Simulation summary

Rh₅CdZnIn₃₇ [No. 75] by r2SCAN -> total spin moment 0.00 μB per formula unit
W₃IrB₃ [No. 63] by r2SCAN -> net magnetic moment 0.00 μB per formula unit
Ti₂PTe₂ [No. 166] by r²SCAN+rVV10 -> total magnetic moment 0.00 μB per formula unit
A15 V3Ga [Pm-3n] by LDA -> net magnetic moment 0.00 μB/formula unit